Calculated properties

r2SCAN meta-GGA gives rhombohedral BiSbTeSe2 [R3m] a unit cell volume (hexagonal axes) of 467.6 Å³ and a number of atoms in the cell of 15.
DFT (PBE) gives orthorhombic Ga4AsSb3 [Pmm2] a volume of the conventional unit cell of 227.0 Å³ and a number of formula units Z of 1.
PET-MAD-S 1.6 (machine-learned potential) gives Al5N2As2Sb [Cm] a cell volume (Z = 2) of 346.8 Å³.
r²SCAN+D3(BJ) predicts that rhombohedral Na2CuRhCl6 [R3] has a volume of the conventional unit cell (hexagonal axes, 30 atoms) of 654.1 Å³ and a volume per atom of 21.80 Å³.
HSE03+SOC predicts that orthorhombic Hf2WN3 [Immm] has a cell volume V of 132.6 Å³ and a number of atoms in the cell of 12.
PBE+U gives Na2Mn3InO8 [R-3m] a unit cell volume (hexagonal axes, 42 atoms) of 516.6 Å³.
PET-OMat-S (machine-learned potential) predicts that orthorhombic Ti3Co2Cu2Al [Pmm2] has a unit cell volume (8 atoms) of 109.2 Å³.
r2SCAN meta-GGA predicts that tetragonal Sc12IrIn3 [P4/mmm] has a unit cell volume of 356.6 Å³ and a number of atoms in the cell of 16.
r2SCAN meta-GGA predicts that Ru2GaBi [P21] has a conventional cell volume of 134.3 Å³ and a number of atoms in the cell of 8.
HSE06 hybrid DFT gives monoclinic lithium beryllium silicate [Pc] a unit-cell volume (Z = 2) of 140.6 Å³ and a volume per atom of 8.790 Å³.
DFT (PBE) predicts that Cr2SbBi [P-6m2] has a unit cell volume of 87.30 Å³ and a number of formula units Z of 1.
PET-OMat-S (machine-learned potential) predicts that Y3Ga2Sn2 [C2/m] has a unit cell volume (Z = 2) of 350.2 Å³ and a volume per atom of 25.02 Å³.
r2SCAN meta-GGA predicts that hexagonal YCo3Ga2 [P6/mmm] has a volume of the conventional unit cell of 266.6 Å³ and a number of formula units Z of 3.
r²SCAN+rVV10 predicts that monoclinic Cu2InTe3 [Cc] has a conventional cell volume of 668.2 Å³ and a number of atoms in the cell of 24.
DFT (PBE) predicts that orthorhombic CuCo2Ni [Pmm2] has a unit cell volume of 44.62 Å³ and a number of formula units Z of 1.
DFT (PBEsol) predicts that VNbO4 [I-4m2] has a unit cell volume of 143.3 Å³ and a number of formula units Z of 2.
DFT (PBE) predicts that monoclinic K4LiTlSn3 [Cc] has a volume of the conventional unit cell of 1372 Å³ and a number of formula units Z of 4.
optB88-vdW gives tetragonal MgZnSe2 [P-4m2] a unit cell volume (4 atoms) of 101.9 Å³ and a volume per atom of 25.47 Å³.
rev-vdW-DF2 predicts that tetragonal tin(IV) iodide [I-42m] has a cell volume of 455.2 Å³ and a number of formula units Z of 2.
r2SCAN meta-GGA predicts that SrAg2Zn [R-3m] has a volume of the conventional unit cell (hexagonal axes) of 291.1 Å³, a number of formula units Z of 3 and a volume per atom of 24.26 Å³.
r²SCAN+U+rVV10 gives monoclinic Ni2ZrRuCl12 [Pc] a unit cell volume of 739.5 Å³ and a number of formula units Z of 2.
r2SCAN meta-GGA predicts that tetragonal Sr2Ca2In2N [I4_1/amd] has a unit cell volume (28 atoms) of 770.3 Å³ and a volume per atom of 27.51 Å³.
PET-OMAD-S (machine-learned potential) predicts that orthorhombic strontium zirconate [Cmcm] has a unit cell volume (Z = 8) of 547.5 Å³.
r2SCAN meta-GGA gives NbZnPt2 [P4/mmm] a cell volume of 61.96 Å³ and a number of formula units Z of 1.